First-principles data

Calculations on CdI (space group R-3m) with r2SCAN+rVV10 yield a volume of the conventional unit cell (hexagonal axes, 12 atoms) of 443.9 Å³ and a volume per atom of 36.99 Å³.

With r2SCAN+rVV10, we obtain for ScSnSbS5 (space group Pnma) a volume of the conventional unit cell of 776.6 Å³, a number of atoms in the cell of 32 and a volume per atom of 24.27 Å³.

With PET-OMat-S (machine-learned potential), we obtain for BaPbRhGe$_{2}$ (space group Fmm2) a volume of the conventional unit cell (20 atoms) of 490.6 Å³ and a volume per atom of 24.53 Å³.

Calculations on Ti$_{2}$TaRh (space group Ama2) with SevenNet-0 (machine-learned potential) yield a volume of the conventional unit cell of 259.6 Å³ and a number of atoms in the cell of 16.

With r2SCAN, we obtain for Sn$_{3}$As$_{2}$Se$_{6}$ (space group P-3) a volume of the conventional unit cell of 314.0 Å³ and a number of atoms in the cell of 11.

With PBE, we obtain for Cs$_{3}$AgTe (space group Cmc2$_{1}$) a volume of the conventional unit cell (Z = 4) of 1182 Å³.

Calculations on RbZrP$_{2}$Se$_{7}$ (space group C2) with r2SCAN+rVV10 yield a volume of the conventional unit cell of 632.5 Å³ and a number of atoms in the cell of 22.

With r2SCAN, we obtain for NbLiCu$_{4}$ (space group F-43m) a volume of the conventional unit cell of 314.5 Å³ and a number of atoms in the cell of 24.